r²SCAN with spin–orbit coupling predicts that electrons in α-cristobalite GeO2 (P41212) has a Seebeck coefficient at 300 K and a carrier concentration of 1e+18 cm⁻³ of -391 μV/K, a Seebeck coefficient at 300 K and a carrier concentration of 1e+19 cm⁻³ of -201 μV/K and a Seebeck coefficient at 300 K and a carrier concentration of 1e+20 cm⁻³ of -62 μV/K.
DFT (r2SCAN) gives 51R-SiC (at 600 K) a phonon thermal conductivity (κph) of 140 W m-1 K-1, an isotopically pure lattice thermal conductivity of 150 W m-1 K-1, a lattice thermal conductivity at a crystallite size of 100 nm of 61 W m-1 K-1, a lattice contribution to the thermal diffusivity of 44 mm²/s, a constant-volume volumetric heat capacity ρc_v of 3.33 MJ/(m³ K) and a specific-heat-weighted anharmonic phonon linewidth in percent of frequency of 0.37.
SevenNet-0 (machine-learned potential) predicts that GdOBr (No. 129) has a lowest ω_opt(Γ) (< 0 if imaginary) of -196.4 cm-1.
DFT (r2SCAN) predicts that NbIrCuPt (No. 47) has a density of states within about 0.2 eV of the Fermi energy of 0.845 states/eV per atom, an average electron speed at the Fermi level of 3.383 10⁵ m/s, a free-carrier plasma energy averaged over all directions of 5.033 eV and a direction-averaged resistivity scaling figure of merit (ρ0λ) of 8.207 10⁻¹⁶ Ω m².
DFT (r2SCAN) gives La4Mg3 (No. 139) a formation energy of -0.04 eV per atom.
r²SCAN+rVV10 predicts that Ba2GeS4(101) (No. 62) (terminated by 2 S, with Ba, S and Ge beneath, from the bulk band edges) has a surface electron affinity χ of 2.39 eV.
r²SCAN+rVV10 gives Fm-3m Ar(111) on C2221 Y3TaO7(110) a work of separation of 0.188 J/m^2, a shortest nearest-neighbour distance across the interface of 3.14 Å and an interface dipole Δ of -0.626 eV.
HSE06 with spin–orbit coupling predicts that the AlP0.4375As0.5625/AlP interface on a (001) AlP0.4375As0.5625 substrate has a barrier height for electrons going from AlP0.4375As0.5625 to AlP of -0.249 eV, a barrier height for holes going from AlP0.4375As0.5625 to AlP of 0.239 eV, a theoretical band gap of AlP0.4375As0.5625 of 2.038 eV and a theoretical band gap of AlP of 2.027 eV.
r²SCAN+U and HSE06 gives Na2MnGeO4 (No. 7) a highest polar LO phonon frequency of 792 cm-1.
DFT (r2SCAN) gives La2NiCu3As4 (No. 115) a real permittivity ε′ at 633 nm of 2.5 and an imaginary part of the relative permittivity at 633 nm of 21.
DFT (r2SCAN) predicts that Fe3Ru3Ag (P3m1) has a net magnetization of 0.00 μB/atom.
r²SCAN+U+rVV10 predicts that RbTiCl4 (No. 15) has an effective mass of holes at 7° to the c-axis of 1.7 mₑ, an effective mass of holes in the b direction of 9.4 mₑ and a mh* (7° from a*) of 10 mₑ.
DFT (r2SCAN) gives La on Hf's site next to interstitial F in monoclinic HfO2 (P21/c) (remark: the host may rearrange around La_Hf–F_i(0); the host may rearrange around F_i(0); F_i can rearrange into a lower defect) a binding energy Eb (positive means attraction) for La_Hf^0 + F_i^0 -> (La_Hf–F_i)^0 of 2.03 eV.
DFT (r2SCAN) gives LaIr6Sn4 (No. 187) a shear modulus of 59.7 GPa, an E-modulus of 162 GPa, a Poisson's ratio (μ) of 0.36, a D_calc of 14.3 g/cm3, an incompressibility K of 188 GPa and a universal anisotropy of 0.03.
hybrid DFT (HSE06) predicts that ScInO3 (No. 148) has a net magnetization of 0.00 μB/atom.
DFT (r2SCAN) predicts that Sc2Au2Zn3 (C2/m) (+2.4% biaxial strain in the (100) plane) has a d_max from Zn to its first coordination shell of 2.744 Å and a strain component in the direction normal to (100) of -2.769 %.
DFT (PBEsol) gives Ga2TeS (No. 123) a formation energy of -0.25 eV per atom.
DFT (r2SCAN) predicts that Ti3Mn2Ir (No. 123) has a relative change in magnetic moment per unit volumetric strain, (dM/M)/(dV/V) of 8.73 and an incompressibility K of 171 GPa.
PET-OMat-S (machine-learned potential) predicts that CdScAlS2Te2 (C2) has a volume per atom of 30.7 Å3/atom.
DFT (r2SCAN) predicts that Ca5Pd3 (No. 140) has an ε″ (interband, 0.5 eV) of 76, an ε″ (interband, 0.75 eV) of 46, an ε″ (interband, 1 eV) of 29, an ε″ (interband, 1.25 eV) of 19, an ε″ (interband, 1.5 eV) of 17 and an ε″ (interband, 2 eV) of 9.6.
r²SCAN with HSE06 band edges gives Mn on Mg's site in Sr2MgWO6 (I4/m) (remark: further charges may be stable) a number of unpaired spins in charge state +3 of 2, a number of unpaired spins in charge state +2 of 3, a number of unpaired spins in charge state +1 of 4 and a number of unpaired spins in charge state 0 of 5.
DFT (r2SCAN) gives Sc2InSi2 (P4/mbm) a density of states within about 0.4 eV of the Fermi energy of 0.411 states/eV per atom, a modulus of rigidity (Hill average) of 61.80 GPa, a Hill-averaged Young's modulus of 152.2 GPa, a stiffness matrix element C11 of 160.0 GPa, a stiffness matrix element C12 of 73.73 GPa and a stiffness matrix element C13 of 55.21 GPa.
r²SCAN+U predicts that olivine LiMnAsO4 has an electron effective mass along the c axis of 0.46 mₑ, a me* along a of 0.48 mₑ and an electron mass parallel to the b-axis of 0.49 mₑ.
r²SCAN+rVV10 predicts that SrBi4S7 (No. 8) has a barrier height for polarisation switching, upper bound of 8.1 meV per atom, an upper bound on the polar well depth of -2.9 meV per atom and an energy of the nonpolar reference structure relative to the polar phase of -2.9 meV per atom.